Computed values

Task: estimate the PBEsol+DMFT at 600 K result for SrCoN [Pbcm, No. 57] (double counting: following, kelvin: 600).
Answer: magnetic-ion contribution to the states at the poorer edge of the DMFT gap (0 if there is no gap or a wide band sets it) 0.0 %

Q: What does PBEsol+DMFT at 600 K with a fixed double counting give for LaCo2As2 [I4/mmm] (double counting: fixed, kelvin: 600)?
A: The magnetic-ion contribution to the states at the poorer edge of the DMFT gap (0 if there is no gap or a wide band sets it) is 0.0 %.

Task: estimate the PBEsol+DMFT at 600 K with U = 7 eV and a fixed double counting result for Co5Pt4H [I-4m2] (u: 7.0, double counting: fixed, kelvin: 600).
Answer: magnetic-ion contribution to the states at the poorer edge of the DMFT gap (0 if there is no gap or a wide band sets it) 0.0 %

Q: What does PBEsol+DMFT at 600 K with J = 0.1 eV give for Na$_{3}$CrO$_{4}$ [I$\bar{4}$2m, No. 121] (j: 0.1, double counting: following, kelvin: 600)?
A: The magnetic-ion contribution to the states at the poorer edge of the DMFT gap (0 if there is no gap or a wide band sets it) is 0.0 %.

Task: estimate the PBEsol+DMFT at 600 K with a fixed double counting result for Mn$_{2}$Fe$_{2}$Ge [I4/mmm, No. 139] (double counting: fixed, kelvin: 600).
Answer: magnetic-ion contribution to the states at the poorer edge of the DMFT gap (0 if there is no gap or a wide band sets it) 0.0 %